DFT results

[r²SCAN] HfTiIr [Imma]: compression modulus = 193 GPa
[r2SCAN+rVV10] Ba2Bi2S5 [C2/m]: nearest-neighbour Bi–S distance = 2.76 Å, nearest-neighbour Ba–S distance = 3.08 Å
[r2SCAN+rVV10] amorphous Zr-Nb-O (cation ratio Zr:Nb = 61:39) (remark: a learned potential made the glass): mean Born effective charge (BEC) on niobium atoms = 5.84 e, mean Born effective charge (BEC) on oxygen atoms = -2.56 e, mean Born effective charge (BEC) on zirconium atoms = 5.41 e
[HSE] Ca4Hf4O11 [Pm], Y incorporated on the Hf sublattice (YHf) (6-fold site), sublattice concentration 1/8: lattice constant a = 5.585 Å, b = 8.092 Å, cell parameter along the c axis = 5.753 Å, ⟨dNN⟩ (dopant site, 6-fold coordination) = 2.232 Å, relative change in mean atomic volume = 1.890 %
[r2SCAN+rVV10] K2Sn5Cl12 [C2/m]: energy above the ground-state hull = 69 meV atom⁻¹, cohesive energy (E_coh) = 3.24 eV atom⁻¹, density = 3.32 g/cm3, spin-orbit-corrected formation energy per atom = -1.391 eV atom⁻¹
[GGA-PBEsol] Cd2ZnSeTe2 [I-4m2]: lowest ω_opt(Γ) (< 0 if imaginary) = 38.29 cm^-1
[HSE] TcSeS [F-43m]: calculated minimum direct band gap = 0.97 eV, calculated band gap including spin-orbit coupling = 0.55 eV
[r2SCANh] InPaO3 [Pm-3m]: calculated minimum direct band gap = 3.29 eV, calculated band gap including spin-orbit coupling = 2.93 eV, density = 7.86 g/cm3, signed distance to the hull of all other phases (positive above) = 176 meV atom⁻¹
[HSE] cuprite Cu2O, interstitial He diffusion, net charge 0: barrier to long-range migration in three dimensions = 0.02 eV
[r²SCAN] orthorhombic SrPbO3 [Pnma], (001) facet: E_vac − E_VBM (semilocal DFT) = 6.15 eV, surface electron affinity (semilocal DFT) = 5.15 eV
[G₀W₀@r2SCAN] AgPt2S3 [P-3m1]: G0W0-corrected r2SCAN minimum direct band gap = 0.80 eV, r2SCAN-based G0W0 direct–fundamental gap difference = 0.18 eV
[r²SCAN] Ca4Ag2AuZn [R-3m]: 400–700 nm absorption cross section per volume of a sphere in water in the small-particle limit = 41 μm²/μm³, 700–1350 nm absorption cross section per volume of a sphere in water in the small-particle limit = 5.8 μm²/μm³